DFT results

MgSc2SnO6 (R3), holes by r2SCAN + SOC => 300 K Seebeck coefficient when doped to 1e+18 carriers per cubic centimeter 822 μV K⁻¹, 300 K Seebeck coefficient when doped to 1e+19 carriers per cubic centimeter 624 μV K⁻¹, 300 K Seebeck coefficient when doped to 1e+20 carriers per cubic centimeter 426 μV K⁻¹, 300 K Seebeck coefficient when doped to 1e+21 carriers per cubic centimeter 230 μV K⁻¹
lanthanum yttrium oxide La3YO6 (R-3, #148), magnesium-for-yttrium substitution (Mg_{Y}), Wyckoff 3a (0, 0, 0), at the chemical potential limit that most favors the defect by r2SCAN with HSE06 band edges => defect formation energy with EF halfway between the VBM and CBM 0.34 eV
Be26FeSe27 (F-43m) by DFT-r2SCAN (remark: the magnetic order is undecided) => largest site-resolved magnetic moment 3.28 Bohr magnetons, magnetic polarization J 0.05 T
C10H6Cl3NO2S (P-1, #2) by r2SCAN + SOC => VB spin splitting 0.00 meV, α (VB spin splitting) 0.00 eV Å, conduction-electron spin splitting 0.00 meV, conduction-band spin-splitting coefficient α 0.00 eV Å
indium aluminum phosphide In3Al5P8 (R3m, #160), neutral phosphorus vacancy (V_{P}) (site 6 of 8), relative to the pure elements, supercell of 48 atoms by DFT-r2SCAN => ΔEf 4.73 eV
intermetallic Ti3Co2Zn3 (R-3m, #166) by DFT-r2SCAN => shear modulus 62 GPa, Young's modulus 161 GPa
niobium tungsten selenide Nb4WSe10 (R3m, #160), +3% (0001) biaxial strain by rVV10 => mean atomic volume 23.4 Å^3/atom
FrNa2AsS4 (I-42m, #121) by r2SCAN+rVV10 => in-plane (ab) hole effective mass 1.6 m_e, hole mass parallel to the c-axis 3.0 m_e